## amorphous Sn64Zr30Zn6 oxide
r2SCAN+rVV10 results
remark: a learned potential made the glass
amorphous limit of thermal conductivity (Cahill–Pohl) at 300 K: 0.98 W m-1 K-1
high-temperature limit of the Cahill-Pohl minimum thermal conductivity: 1.1 W m-1 K-1
speed of sound (longitudinal): 5.35 km/s
transverse speed of sound: 2.81 km/s